Simulation summary

GeO2 doped to 10^15.2 cm⁻³ with aluminum, grown at 950 °C in 10^−1 bar of hydrogen with the anion chemical potential a fraction 1 of the way from the anion-poor to the anion-rich limit, and subsequently annealed at 750 °C / VASP (PBEsol) (remark: hydrogen from H2 or its compound with the anion, whichever gives it the lower chemical potential) / Fermi level EF at T = 300 K 0.263 eV / acceptor level above the valence band maximum 0.112 eV / supersaturation of the dopant -2.10 eV